Calculated properties

| Compound | Symmetry | System | Theory | Remark | Result |
|---|---|---|---|---|---|
| CsCu3O2 | No. 164 | Pt on the Cu site, Pt doping level: 5.56% | HSE06 | doubtful: the cell isn't fully relaxed | theoretical largest eigenvalue gap in the neighborhood of the Fermi level 1.595 eV; theoretical electronic gap between occupied and empty levels 0.755 eV; net μ_spin per cell 1 μB; largest local magnetic moment (spin contribution) 0.467 μB |
| Al4NP2Bi | P-4m2 | - | LDA | without LO-TO splitting | highest-frequency Γ mode without LO–TO splitting 487 cm-1 |